Calculated properties

Ca$_{2}$MgNi$_{4}$P$_{3}$ in P$\bar{4}$m2 / r2SCAN / number of 3d electrons per nickel atom in filled states 9.0 / centre of gravity of the occupied Ni 3d states with respect to the Fermi energy -2.11 eV / number of 3p electrons per phosphorus atom in filled states 4.3 / centre of gravity of the occupied P 3p states with respect to the Fermi energy -4.30 eV
SnAs$_{4}$Se$_{7}$ in P$\bar{3}$m1 / r2SCAN+rVV10 / number of 5s electrons per tin atom in filled states 1.8 / occupied Sn 5s band center relative to the valence band maximum -5.85 eV / number of 5p electrons per tin atom in filled states 1.8 / number of 4s electrons per arsenic atom in filled states 1.9 / occupied As 4s band center relative to the valence band maximum -10.54 eV / number of 4p electrons per arsenic atom in filled states 2.7
BaTaTeO6 in P-31c / r2SCAN / number of 5p electrons per barium atom in filled states 5.9 / centre of gravity of the occupied Ba 5p states with respect to the Fermi energy -12.94 eV / number of 5d electrons per tantalum atom in filled states 2.3 / centre of gravity of the occupied Ta 5d states with respect to the Fermi energy -5.92 eV / number of 5s electrons per tellurium atom in filled states 1.2 / centre of gravity of the occupied Te 5s states with respect to the Fermi energy -9.68 eV
C$_{11}$H$_{8}$Cl$_{2}$N$_{2}$OS in P$\bar{1}$ / r2SCAN+rVV10 / number of 2p electrons per nitrogen atom in filled states 3.6 / occupied N 2p band center relative to the valence band maximum -5.04 eV / number of 3p electrons per sulfur atom in filled states 3.7 / occupied S 3p band center relative to the valence band maximum -3.40 eV / number of 3p electrons per chlorine atom in filled states 5.1 / occupied Cl 3p band center relative to the valence band maximum -3.23 eV
Cu$_{3}$Se$_{2}$ in R3m / r2SCAN / number of 3d electrons per copper atom in filled states 9.7 / centre of gravity of the occupied Cu 3d states with respect to the Fermi energy -2.40 eV / number of 4p electrons per selenium atom in filled states 4.9 / centre of gravity of the occupied Se 4p states with respect to the Fermi energy -3.97 eV
orthorhombic AlMn2Y in Pmc2_1, No. 26 / r2SCAN / number of 4d electrons per yttrium atom in filled states 2.2 / centre of gravity of the occupied Y 4d states with respect to the Fermi energy -1.97 eV / number of 3d electrons per manganese atom in filled states 5.6 / centre of gravity of the occupied Mn 3d states with respect to the Fermi energy -3.12 eV / number of 3p electrons per aluminum atom in filled states 2.6 / centre of gravity of the occupied Al 3p states with respect to the Fermi energy -2.33 eV
V$_{2}$CS$_{2}$ in R$\bar{3}$m / r2SCAN+rVV10 / number of 3d electrons per vanadium atom in filled states 3.8 / centre of gravity of the occupied V 3d states with respect to the Fermi energy -3.38 eV / number of 2p electrons per carbon atom in filled states 3.3 / centre of gravity of the occupied C 2p states with respect to the Fermi energy -4.63 eV / number of 3p electrons per sulfur atom in filled states 4.3 / centre of gravity of the occupied S 3p states with respect to the Fermi energy -3.62 eV
Ba2ZnTeO6 in Fm-3m / r2SCAN / number of 5p electrons per tellurium atom in filled states 1.2 / occupied Te 5p band center relative to the valence band maximum -5.13 eV / number of 2p electrons per oxygen atom in filled states 5.2 / occupied O 2p band center relative to the valence band maximum -1.89 eV
Ag2BiGeS4 in Pmn21 / r2SCAN+rVV10 / number of 4s electrons per germanium atom in filled states 1.2 / centre of gravity of the occupied Ge 4s states with respect to the Fermi energy -11.51 eV / number of 4p electrons per germanium atom in filled states 2.2 / number of 3p electrons per sulfur atom in filled states 4.7 / centre of gravity of the occupied S 3p states with respect to the Fermi energy -4.38 eV
CaLa$_{2}$VO$_{6}$ in P2$_{1}$/c / r2SCAN+U / number of 2p electrons per oxygen atom in filled states 4.9 / occupied O 2p band center relative to the valence band maximum -3.22 eV
Ca$_{2}$TiNi$_{3}$As$_{4}$ in P$\bar{4}$m2 / r2SCAN / number of 4p electrons per arsenic atom in filled states 4.0 / centre of gravity of the occupied As 4p states with respect to the Fermi energy -4.07 eV
Cm2SiAt2 in P-3m1 / r2SCAN+rVV10 / number of 6p electrons per astatine atom in filled states 5.1 / centre of gravity of the occupied At 6p states with respect to the Fermi energy -3.08 eV
Na4PoSe in P4/mmm / r2SCAN+rVV10 / number of 6p electrons per polonium atom in filled states 5.3 / occupied Po 6p band center relative to the valence band maximum -0.77 eV / number of 4p electrons per selenium atom in filled states 5.3 / occupied Se 4p band center relative to the valence band maximum -1.19 eV
gillespite-type BaCrSi$_{4}$O$_{10}$ / r2SCAN+U / number of 2p electrons per oxygen atom in filled states 5.2 / occupied O 2p band center relative to the valence band maximum -4.77 eV
Pd8GaGe2 in C2/m / r2SCAN / number of 4s electrons per germanium atom in filled states 1.4 / centre of gravity of the occupied Ge 4s states with respect to the Fermi energy -9.48 eV / number of 4p electrons per germanium atom in filled states 2.6 / centre of gravity of the occupied Ge 4p states with respect to the Fermi energy -4.38 eV
Tl$_{2}$CaCdF$_{6}$ in P4/mmm / r2SCAN / number of 2p electrons per fluorine atom in filled states 5.7 / occupied F 2p band center relative to the valence band maximum -1.93 eV
MgRhCuAu in Pmmm / r2SCAN / number of 4d electrons per rhodium atom in filled states 8.8 / centre of gravity of the occupied Rh 4d states with respect to the Fermi energy -1.76 eV / number of 3d electrons per copper atom in filled states 9.8 / centre of gravity of the occupied Cu 3d states with respect to the Fermi energy -2.33 eV / number of 5d electrons per gold atom in filled states 9.7 / centre of gravity of the occupied Au 5d states with respect to the Fermi energy -4.91 eV
C$_{3}$H$_{9}$N$_{9}$O$_{2}$ in P2$_{1}$ / r2SCAN+rVV10 / number of 2p electrons per carbon atom in filled states 2.3 / occupied C 2p band center relative to the valence band maximum -5.79 eV / number of 1s electrons per hydrogen atom in filled states 0.5 / occupied H 1s band center relative to the valence band maximum -6.94 eV / number of 2p electrons per oxygen atom in filled states 4.5 / occupied O 2p band center relative to the valence band maximum -3.11 eV
Rb$_{2}$MnP$_{4}$O$_{12}$ in P2$_{1}$/c / r2SCAN+U / number of 4p electrons per rubidium atom in filled states 6.0 / occupied Rb 4p band center relative to the valence band maximum -9.24 eV / number of 3d electrons per manganese atom in filled states 5.1 / occupied Mn 3d band center relative to the valence band maximum -1.60 eV / number of 3p electrons per phosphorus atom in filled states 1.1 / occupied P 3p band center relative to the valence band maximum -6.49 eV
Tm$_{5}$Ir$_{4}$Ge$_{10}$ in P4/mbm / r2SCAN / number of 5d electrons per thulium atom in filled states 2.1 / centre of gravity of the occupied Tm 5d states with respect to the Fermi energy -3.16 eV / number of 5d electrons per iridium atom in filled states 8.1 / centre of gravity of the occupied Ir 5d states with respect to the Fermi energy -3.39 eV / number of 4s electrons per germanium atom in filled states 1.4 / centre of gravity of the occupied Ge 4s states with respect to the Fermi energy -9.13 eV
C$_{8}$H$_{8}$Cl$_{2}$O$_{6}$ in P2$_{1}$/c / r2SCAN+rVV10 / number of 3p electrons per chlorine atom in filled states 5.0 / occupied Cl 3p band center relative to the valence band maximum -2.84 eV
Sc$_{6}$Si$_{5}$ in Ibam / r2SCAN / number of 3d electrons per scandium atom in filled states 1.9 / centre of gravity of the occupied Sc 3d states with respect to the Fermi energy -1.76 eV / number of 3p electrons per silicon atom in filled states 3.2 / centre of gravity of the occupied Si 3p states with respect to the Fermi energy -2.28 eV
LaScIn2 in Fm-3m / r2SCAN / number of 5d electrons per lanthanum atom in filled states 2.5 / centre of gravity of the occupied La 5d states with respect to the Fermi energy -2.26 eV / number of 4f electrons per lanthanum atom in filled states 0.2 / centre of gravity of the occupied La 4f states with respect to the Fermi energy -1.02 eV / number of 3d electrons per scandium atom in filled states 1.6 / centre of gravity of the occupied Sc 3d states with respect to the Fermi energy -1.23 eV
Hf$_{2}$ZrNi$_{4}$Bi$_{2}$Sb$_{2}$ in I$\bar{4}$2m / r2SCAN / number of 5p electrons per antimony atom in filled states 3.7 / occupied Sb 5p band center relative to the valence band maximum -3.55 eV
Na$_{3}$CuAs$_{3}$ in C2/m / r2SCAN / number of 3d electrons per copper atom in filled states 9.7 / centre of gravity of the occupied Cu 3d states with respect to the Fermi energy -2.78 eV / number of 4s electrons per arsenic atom in filled states 1.7 / centre of gravity of the occupied As 4s states with respect to the Fermi energy -10.85 eV / number of 4p electrons per arsenic atom in filled states 4.0 / centre of gravity of the occupied As 4p states with respect to the Fermi energy -2.89 eV
cubic double perovskite Sr$_{2}$ScTaO$_{6}$ / r2SCAN / number of 3d electrons per scandium atom in filled states 1.2 / occupied Sc 3d band center relative to the valence band maximum -2.73 eV / number of 5d electrons per tantalum atom in filled states 2.4 / occupied Ta 5d band center relative to the valence band maximum -3.64 eV / number of 2p electrons per oxygen atom in filled states 5.1 / occupied O 2p band center relative to the valence band maximum -2.05 eV
La$_{7}$MgNi$_{2}$ in P4/mbm / r2SCAN / number of 5d electrons per lanthanum atom in filled states 2.4 / centre of gravity of the occupied La 5d states with respect to the Fermi energy -1.19 eV / number of 4f electrons per lanthanum atom in filled states 0.1 / centre of gravity of the occupied La 4f states with respect to the Fermi energy -1.05 eV / number of 3d electrons per nickel atom in filled states 8.8 / centre of gravity of the occupied Ni 3d states with respect to the Fermi energy -2.03 eV
WFe$_{2}$Pt$_{3}$ in P4/mmm / r2SCAN / number of 5d electrons per tungsten atom in filled states 4.9 / centre of gravity of the occupied W 5d states with respect to the Fermi energy -3.32 eV / number of 3d electrons per iron atom in filled states 6.5 / centre of gravity of the occupied Fe 3d states with respect to the Fermi energy -3.40 eV / number of 5d electrons per platinum atom in filled states 8.9 / centre of gravity of the occupied Pt 5d states with respect to the Fermi energy -4.21 eV
LaZn$_{4}$Ga$_{3}$ in P4/mmm / r2SCAN / number of 4s electrons per gallium atom in filled states 1.4 / centre of gravity of the occupied Ga 4s states with respect to the Fermi energy -6.73 eV / number of 4p electrons per gallium atom in filled states 3.0 / centre of gravity of the occupied Ga 4p states with respect to the Fermi energy -2.78 eV
Sc$_{5}$GeSb$_{2}$ in Pnma / r2SCAN / number of 3d electrons per scandium atom in filled states 1.9 / centre of gravity of the occupied Sc 3d states with respect to the Fermi energy -1.70 eV / number of 4s electrons per germanium atom in filled states 1.4 / centre of gravity of the occupied Ge 4s states with respect to the Fermi energy -8.73 eV / number of 4p electrons per germanium atom in filled states 3.5 / centre of gravity of the occupied Ge 4p states with respect to the Fermi energy -2.37 eV
MgRuCuZn in Pmmm / r2SCAN / number of 4d electrons per ruthenium atom in filled states 8.1 / centre of gravity of the occupied Ru 4d states with respect to the Fermi energy -1.80 eV / number of 3d electrons per copper atom in filled states 9.8 / centre of gravity of the occupied Cu 3d states with respect to the Fermi energy -3.07 eV / number of 3d electrons per zinc atom in filled states 10 / centre of gravity of the occupied Zn 3d states with respect to the Fermi energy -7.14 eV
Hf$_{6}$CrRu$_{5}$ in Immm / r2SCAN / number of 5d electrons per hafnium atom in filled states 2.9 / centre of gravity of the occupied Hf 5d states with respect to the Fermi energy -2.90 eV / number of 3d electrons per chromium atom in filled states 5.1 / centre of gravity of the occupied Cr 3d states with respect to the Fermi energy -2.04 eV / number of 4d electrons per ruthenium atom in filled states 7.4 / centre of gravity of the occupied Ru 4d states with respect to the Fermi energy -2.86 eV